DFT results

La3Ru [Pnma]
functional: DFT (r2SCAN)
vibrational free energy at 50 K: 12 meV/atom
vibrational free energy at 100 K: 2 meV/atom
vibrational free energy at 200 K: -35 meV/atom
vibrational free energy at 298 K: -83 meV/atom
vibrational free energy at 600 K: -277 meV/atom
vibrational free energy at 1000 K: -594 meV/atom